First-principles data

- Ta2Mo2S7Te (P3m1), +1% uniaxial strain along [1-100], other dimensions held: r2SCAN+D3(BJ) density of states N(E) averaged over approximately E_F ± 0.4 eV 0.349 states/eV per atom, strain energy 1.116 meV atom⁻¹, tension-positive uniaxial stress 2.003 GPa
- wurtzite aluminum nitride (P6_3mc), Al_N center: r2SCAN with HSE06 band edges unpaired electron count at charge +4 0.00, unpaired electron count at charge +2 0.00, unpaired electron count at charge +1 3, unpaired electron count at charge 0 2, unpaired electron count at charge -1 1, unpaired electron count at charge -2 0.00
- Pd2Rh2Ni (P-3m1): r2SCAN ⟨q_Bader⟩(Ni) 0.30 e, ⟨q_Bader⟩(Rh) 0.02 e, ⟨q_Bader⟩(Pd) -0.17 e
- KCsSbH (P3m1): PBEsol bulk modulus B_0 8 GPa
- P21/m ZrS3(001) on Fm-3m Mg2Si(110): r2SCAN+rVV10 ideal work of separation (W_sep) 0.912 J/m2, shortest interatomic distance across the interface 2.33 Å, interface dipole potential step ΔV 1.36 eV
- Ag2La2O2TeSe (P4mm): r2SCAN dimensionless Fröhlich coupling strength for electrons 1.07, electron polaron binding energy 36 meV, polaron mass for electrons 0.37 m₀, hole Fröhlich parameter α_h 1.64, polaron binding energy E_p (holes) 57 meV, polaron mass for holes 0.80 m₀
- InPt6V (P4/mmm): r2SCAN shear elastic modulus 84.7 GPa, modulus of elasticity 227 GPa, Poisson's coefficient ν 0.34, crystal density 17.9 g/cm3, B 234 GPa, universal anisotropy index A^U 0.22
- IrCoBiO6 (P4_2nm): r2SCAN+U net magnetization 0.00 μB per atom